Computed values

ClMoO5PRb [P4/nmm] / harmonic phonons (r2SCAN+U, with PBEsol+U's Born charges) / ratio of upper to lower edge of the lowest phonon band gap (r2SCAN+U, 1 if no gap): 1.17 / vibrational zero-point energy at the r2SCAN+U level: 73.8 meV atom⁻¹ / S_vib (298 K, r2SCAN+U): 216.0 J/(mol K) / phonon heat capacity at 298 K in the harmonic approximation (r2SCAN+U): 163.8 J/(mol K)
O6ScV2 [Cm] / harmonic phonons (r2SCAN+U, with PBEsol+U's Born charges) / ratio of upper to lower edge of the lowest phonon band gap (r2SCAN+U, 1 if no gap): 1.06 / vibrational zero-point energy at the r2SCAN+U level: 73.5 meV atom⁻¹ / S_vib (298 K, r2SCAN+U): 162.0 J/(mol K) / phonon heat capacity at 298 K in the harmonic approximation (r2SCAN+U): 163.8 J/(mol K)